DFT results

formula	symmetry	case	theory	remark	result	lab value
WC(10-10) on PdP2O6(010)	-	-	r2SCAN+rVV10	-	minimum atom–atom distance between film and substrate 2.31 Å	-
ordered Si0.5Ge0.25Sn0.25	Pmm2	(001) plane strained biaxially by +1.5%	DFT (LDA)	-	wavenumber of the lowest-lying optical phonon at the Brillouin zone centre (negative if imaginary) 73.57 cm-1	-
Rb2HgFeBr6	C2/m	-	r2SCAN+U+rVV10	-	calculated Eg 1.29 eV	-
Zr2Au4Mg3	C2/m	lattice fixed to that of Zr2Au4Zn3	DFT-PBEsol	-	calculated Eg 0.00 eV	-
D022 NbAl3	I4/mmm	-1.6% biaxial strain in the (110) plane	DFT-PBEsol	-	atomic volume 15.2 Å^3/atom	-
Mn(VO)2(PO4)2·4H2O	I4/m	-	r2SCAN+U	-	Curie–Weiss θ 71 K	-
Ag3PO4	P-43n	-	DFT-PBEsol	-	a-axis lattice constant 5.976 Å	a = 6.01 Å (H2_1, diffraction)
Y in place of Ni at the interface of NiSi(001) on Si(001)	-	1.12×10¹⁴ per cm²	DFT-r2SCAN	another sort of site lies lower; an idealized interface; this method failed its lab check	n-type SBH modulation by the interfacial dopant, relative to the undoped contact -0.24 eV	-
YTi3O6	R3	-	DFT-r2SCAN	-	electronic density of states near the Fermi level (within about 0.4 eV) 0.571 states/eV per atom; shear modulus (VRH average) 69.32 GPa; E_VRH 186.4 GPa; highest Γ-point phonon frequency of the simulation cell 568.0 cm-1; excess enthalpy over a mechanical mixture of R-3c Ti2O3 and R-3c Y2O3 83.28 meV per atom; νH 0.344	-
Ti4C2SbS	P-6m2	-	DFT-r2SCAN	-	Fermi-level DOS projected onto Ti 3d orbitals (per eV per Ti atom) 0.69; Fermi-level DOS projected onto C 2p orbitals (per eV per C atom) 0.048; Fermi-level DOS projected onto Sb 5s orbitals (per eV per Sb atom) 0.022; Fermi-level DOS projected onto Sb 5p orbitals (per eV per Sb atom) 0.40; Fermi-level DOS projected onto S 3p orbitals (per eV per S atom) 0.035	-
MgCN2	R-3m	-	DFT-r2SCAN	-	constant-volume temperature coefficient of the bandgap at 300 K -0.70 meV/K; constant-volume zero-point band-gap renormalisation -562 meV; constant-volume vibrational band-gap renormalisation at 300 K -666 meV	-
monoclinic YNbO4	-	Na substitutional on Nb, sublattice concentration 1/4	DFT-r2SCAN	-	substitution energy 12.50 eV	-
FeNi5	Cmmm	-	DFT-r2SCAN	-	mean on-site force constant Φii of Fe 165 N/m; mean on-site force constant Φii of Ni 164 N/m	-
Bi2SbS4I	C2/m	-	r2SCAN shifted to the HSE06 gap with spin–orbit coupling	-	RI at 589 nm (along b) 3.86; index of refraction at 589 nm for light polarized 3° from the c-axis 4.19; refractive index nearly perpendicular to (100) at a wavelength of 589 nm 4.57	-
Zn4B6O13	I-43m	Be on B's site, in the growth that favours it most	r2SCAN with HSE06 band edges	further charges may be stable	formation energy at the VBM for charge state 0 1.82 eV; formation energy at the VBM for charge state -1 3.56 eV	-
MgHg2Te3	Cmc2_1	-	r2SCAN and r2SCAN+rVV10	-	electronic dielectric constant 8.76; ε_ion 5.51; refraction index 2.96; double refraction 0.037; reflectance in the transparent region below the gap 0.245; electronic polarizability volume 35.4 Å³ per formula unit	-
BiInCl6	R-3	-	DFT-HSE06	-	elastic stiffness coefficient c33 44.34 GPa; elastic stiffness coefficient c44 21.05 GPa; νH 0.213; longitudinal wave velocity of the polycrystalline aggregate 3.106 km/s; transverse acoustic velocity vT in polycrystalline form 1.877 km/s; θD from elastic constants 204.2 K	-
ZnCl2	Pna21	-	r2SCAN+rVV10	-	phonon cut-off frequency ν_max 329 cm-1; frequency of the uppermost LO branch as q → 0 329 cm-1; mean vibrational frequency 172 cm-1; first-moment Debye temperature 330 K; max. phononic bandgap width 101 cm-1; energy of zero-point lattice vibrations 31.9 meV per atom	-
Zn2SnSSe2	Imm2	-	DFT-r2SCAN	-	atomic volume 20.8 Å^3/atom	-
ordered MgHf0.5Zr0.5Rh2	P4/mmm	Ta substitutional on Hf, sublattice concentration 1/4	HISS	-	electronic density of states near the Fermi level (within about 0.4 eV) 0.209 states/eV per atom	-
Ba4As2O	Cmce	-	r2SCAN+rVV10	-	absolute value of eQV_zz/h at the oxygen nucleus 2.94 MHz; highest O NQR frequency 0.881 MHz	-
takedaite (Ca3(BO3)2)	-	-	an estimate of Ce³⁺'s light (r2SCAN+U ΔSCF and a learned potential's force constants)	-	predicted Stokes shift ΔS of the Ce³⁺ activator 0.24 eV; estimated spectral width of each of the two luminescence bands of trivalent cerium at 300 K 200 meV	-
BaCdGaF7	C2/c	-	DFT-r2SCAN	-	E_hull 1 meV per atom; E_coh per atom 4.43 eV atom⁻¹; crystal density 5.41 g/cm^3	-
orthorhombic YF3	Pnma	O substitutional on F, 4c lattice site at (0.48, 0.25, 0.91) in reduced coordinates	DFT-HSE06	-	ε(0/+) − Ev 1.91 eV; Ec − ε(0/+) 8.34 eV; ε(-/0) − Ev 4.21 eV; Ec − ε(-/0) 6.03 eV	-
V2OH2F2	C2/c	-	DFT-r2SCAN	-	atomic volume 10.9 Å^3/atom	-
AgCu2Sn4	R-3m	-	rVV10	doubtful: it includes the strain energy of another functional's geometry	formation energy from the elements 0.04 eV atom⁻¹	-
CaMg3(CO3)4	R32	F substitutional on O, 9e site (0.86, 0, 0.5)	r2SCAN with HSE06 band edges	-	number of unpaired spins in charge state +1 0.00; number of unpaired spins in charge state 0 1; number of unpaired spins in charge state -1 0.00	-
Sr5Bi2Se2S6	P-3m1	-	r2SCAN+rVV10	-	atomic volume 27.5 Å^3/atom	-
Mg2RhAl4Ge2	I4/mmm	-	DFT-r2SCAN	-	principal EFG component Vzz at the Al site -2.99 ×10²¹ V/m²; EFG asymmetry parameter η at the Al site 0.74; absolute value of eQV_zz/h at the aluminum nucleus 10.6 MHz; highest Al NQR frequency 2.93 MHz; principal EFG component Vzz at the Ge site -3.95 ×10²¹ V/m²; EFG asymmetry parameter η at the Ge site 0.00	-
Pt2Cu2P	Ccc2	-	DFT-r2SCAN	-	N(EF) with SOC 0.34 per eV per atom; cohesive energy per atom with spin-orbit coupling (SOC) 4.53 eV atom⁻¹	-
AgTaO3	R-3	-	DFT-r2SCAN	-	phonon cut-off frequency ν_max 785 cm-1; frequency of the uppermost LO branch as q → 0 784 cm-1; mean vibrational frequency 316 cm-1; first-moment Debye temperature 606 K; max. phononic bandgap width 30 cm-1; energy of zero-point lattice vibrations 58.7 meV per atom	-
LaNpO2Te	Cmcm	-	DFT-r2SCAN	-	E_hull 0.0 meV per atom; E_coh per atom 6.37 eV atom⁻¹; crystal density 8.24 g/cm^3; spin-orbit-corrected formation energy per atom -3.084 eV atom⁻¹	-